First-principles data

r2SCAN+rVV10 shifted to the HSE06 gap predicts that Ga2TeSe2 (space group Cc) has a n (E ∥ b, λ = 589 nm) of 2.98, a n (λ = 589 nm, E at 21° to a) of 3.00 and a principal refractive index at 589 nm (axis inclined 10° to c) of 3.11.
r2SCAN+U shifted to the HSE06 gap gives triclinic RbTlCoO₃ (space group No. 2) a refractive index n at 14° from [010] (λ = 589 nm) of 1.95, a principal refractive index at 589 nm (axis inclined 48° to c) of 2.17 and a n (λ = 589 nm, E at 38° to a) of 2.31.
r2SCAN+U shifted to the HSE06 gap predicts that monoclinic Ba₃Ti₂MoO₉ (space group No. 12) has a n (λ = 589 nm, E at 36° to a) of 3.12, a n (E ∥ b, λ = 589 nm) of 3.15 and a principal refractive index at 589 nm (axis inclined 36° to c) of 3.39.
r2SCAN+rVV10 shifted to the HSE06 gap gives orthorhombic Cs₂TiTeS₂ (space group No. 63) a refractive index for 589 nm light polarised parallel to the a-axis of 2.41, a n (E ∥ b, λ = 589 nm) of 2.87 and a refractive index n in the crystallographic c direction at λ = 589 nm of 3.29.
r2SCAN shifted to the HSE06 gap predicts that rhombohedral NaNbN₂ (space group No. 166) has an ordinary refractive index at 589 nm of 3.93 and a refractive index n in the crystallographic c direction at λ = 589 nm of 2.63.
r2SCAN+rVV10 shifted to the HSE06 gap gives C14H8Br2N2O2Re (space group P-1) a principal refractive index at 589 nm (axis inclined 39° to c) of 1.81, a n(589 nm, E nearly ⊥ ac) of 2.29 and a n (λ = 589 nm, E at 29° to a) of 2.38.
r2SCAN+rVV10 shifted to the HSE06 gap predicts that Zn2PI (space group I-42d) has an ordinary refractive index at 589 nm of 2.71 and a refractive index n in the crystallographic c direction at λ = 589 nm of 2.68.
r2SCAN+U shifted to the HSE06 gap gives monoclinic K₃Mn(CO₃)(PO₄) (space group No. 11) a n (E ∥ b, λ = 589 nm) of 1.56, a refractive index at 589 nm normal to the bc plane of 1.61 and a refractive index n in the crystallographic c direction at λ = 589 nm of 1.63.
r2SCAN+rVV10 shifted to the HSE06 gap gives orthorhombic BaLaAgSe₃ (space group No. 63) a refractive index for 589 nm light polarised parallel to the a-axis of 2.78, a n (E ∥ b, λ = 589 nm) of 2.71 and a refractive index n in the crystallographic c direction at λ = 589 nm of 2.73.
r2SCAN shifted to the HSE06 gap gives monoclinic InF₂ (space group No. 12) a principal refractive index at 589 nm (axis inclined 12° to c) of 1.76, a n (E ∥ b, λ = 589 nm) of 1.80 and a n (λ = 589 nm, E at 46° to a) of 2.04.
r2SCAN shifted to the HSE06 gap+SOC gives KLiTeI6 (space group P312) an ordinary refractive index at 589 nm of 3.48 and a refractive index n in the crystallographic c direction at λ = 589 nm of 3.07.
r2SCAN+rVV10 shifted to the HSE06 gap predicts that monoclinic CaSb₂O₄ (space group No. 12) has a n (λ = 589 nm, E at 3° to a) of 2.08, a refractive index at 589 nm approximately along c* of 2.13 and a n (E ∥ b, λ = 589 nm) of 2.24.